{"compound": "PbLuAuSe3", "space_group": "P-1", "method": "rev-vdW-DF2", "volume of the unit cell [Å³]": 309.2, "number of formula units Z": 2}
{"compound": "cesium barium silicide CsBa4Si5", "space_group": "No. 59", "method": "r²SCAN+rVV10", "volume of the unit cell [Å³]": 1431, "number of atoms in the cell": 40, "volume per atom [Å³]": 35.78}
{"compound": "CaI2", "space_group": "P63mc", "method": "DFT-LDA", "volume of the unit cell (6 atoms) [Å³]": 223.4}
{"compound": "zirconium tantalum carbide Zr4Ta9C11", "space_group": "No. 1", "method": "r2SCAN meta-GGA", "volume of the unit cell [Å³]": 301.7, "number of atoms in the cell": 24}
{"compound": "rubidium nickel oxide RbNiO2", "space_group": "No. 63", "method": "GGA-PBEsol", "volume of the unit cell (Z = 4) [Å³]": 305.8}
{"compound": "ZrSi3C4", "space_group": "No. 160", "method": "GGA-PBEsol", "volume of the unit cell (hexagonal axes) [Å³]": 280.3, "number of formula units Z": 3, "volume per atom [Å³]": 11.68}
{"compound": "C8H9N5O2S", "space_group": "No. 2", "method": "r²SCAN+rVV10", "volume of the unit cell [Å³]": 496.0, "number of atoms in the cell": 50}
{"compound": "lithium magnesium indium telluride LiMg2InTe3", "space_group": "No. 156", "method": "r²SCAN+rVV10", "volume of the unit cell [Å³]": 218.6, "number of formula units Z": 1}
{"compound": "MgSn2O3", "space_group": "P21/m", "method": "PET-OMat-S+D3(BJ) (machine-learned potential)", "volume of the unit cell [Å³]": 204.4, "number of formula units Z": 2}
{"compound": "zirconium copper silicide ZrCu2Si2", "space_group": "No. 69", "method": "GGA-PBEsol", "remark": "doubtful: it relaxed to a cell whose proportions differ from the given one's by over 8%", "volume of the unit cell [Å³]": 280.8, "number of formula units Z": 4, "volume per atom [Å³]": 14.04}
{"compound": "Sn7C", "space_group": "Pmm2", "method": "r2SCAN meta-GGA", "volume of the unit cell (Z = 1) [Å³]": 236.8, "volume per atom [Å³]": 29.60}
{"compound": "intermetallic Co2Cu2Al", "space_group": "No. 139", "method": "GGA-PBEsol", "volume of the unit cell [Å³]": 111.5, "number of atoms in the cell": 10}
{"compound": "cesium cadmium lead bromide Cs2CdPbBr6", "space_group": "No. 123", "method": "GGA-PBEsol", "volume of the unit cell [Å³]": 366.1, "number of atoms in the cell": 10, "volume per atom [Å³]": 36.61}
{"compound": "Ir2SiO6", "space_group": "No. 136", "method": "r2SCAN meta-GGA", "volume of the unit cell [Å³]": 174.2, "number of formula units Z": 2}
{"compound": "yttrium tin nitride Y4Sn2N", "space_group": "No. 139", "method": "r2SCAN meta-GGA", "volume of the unit cell [Å³]": 351.7, "number of formula units Z": 2}
{"compound": "Sc4Al3N7", "space_group": "R3m", "method": "PET-OMAD-S (machine-learned potential)", "volume of the unit cell (hexagonal axes, 42 atoms) [Å³]": 416.7}
{"compound": "Al4Sn2TeS", "space_group": "No. 82", "method": "r2SCAN meta-GGA", "volume of the unit cell [Å³]": 439.4, "number of formula units Z": 2}
{"compound": "β-RbCO2", "method": "r2SCAN meta-GGA", "volume of the unit cell (Z = 4) [Å³]": 256.7, "volume per atom [Å³]": 16.05}
{"compound": "two-layer pseudowollastonite (monocalcium silicate)", "space_group": "No. 15", "method": "HSE06 hybrid DFT", "volume of the unit cell (60 atoms) [Å³]": 798.6, "volume per atom [Å³]": 13.31}
{"compound": "iron titanium arsenide FeTiAs", "space_group": "No. 189", "method": "GGA-PBEsol", "volume of the unit cell (Z = 3) [Å³]": 126.7}
{"compound": "intermetallic BaIrNiCu", "space_group": "No. 160", "method": "GGA-PBEsol", "volume of the unit cell (hexagonal axes) [Å³]": 245.1, "number of formula units Z": 3}
{"compound": "Ba2Ti3Se8", "space_group": "C2/m", "method": "MACE-MPA-0 (machine-learned potential)", "volume of the unit cell [Å³]": 748.7, "number of atoms in the cell": 26}
{"compound": "barium copper cadmium fluoride BaCu2CdF8", "space_group": "No. 97", "method": "r2SCAN meta-GGA", "volume of the unit cell [Å³]": 338.6, "number of formula units Z": 2}
{"compound": "Li3VO4·8H2O", "space_group": "P1", "method": "r²SCAN+rVV10", "volume of the unit cell (32 atoms) [Å³]": 273.0}
{"compound": "strontium gold germanide SrAuGe2", "space_group": "No. 63", "method": "r2SCAN meta-GGA", "volume of the unit cell (16 atoms) [Å³]": 367.4}
{"compound": "ordered Na1.5Li0.5Se", "space_group": "No. 115", "method": "HSE06 hybrid DFT", "volume of the unit cell (6 atoms) [Å³]": 145.4}
{"compound": "calcium beryllium oxide CaBe3O4", "space_group": "No. 190", "method": "revPBE", "volume of the unit cell [Å³]": 163.4, "number of formula units Z": 2, "volume per atom [Å³]": 10.21}
{"compound": "platinum hafnium germanide Pt6HfGe4", "space_group": "No. 187", "method": "PET-OMat-S (machine-learned potential)", "volume of the unit cell [Å³]": 184.6, "number of atoms in the cell": 11}
{"compound": "EuPt2Bi2", "space_group": "P4/nmm", "method": "PBE+U", "volume of the unit cell [Å³]": 263.2, "number of formula units Z": 2, "volume per atom [Å³]": 26.32}
{"compound": "Ca2La2Sb2N", "space_group": "No. 139", "method": "r²SCAN+rVV10", "volume of the unit cell [Å³]": 376.5, "number of atoms in the cell": 14}
{"compound": "intermetallic Fe2Co3Ni3", "space_group": "No. 69", "method": "GGA-PBEsol", "volume of the unit cell (Z = 4) [Å³]": 338.7}
{"compound": "titanium boride Ti3B4", "space_group": "No. 71", "method": "GGA-PBEsol", "volume of the unit cell [Å³]": 133.1, "number of formula units Z": 2}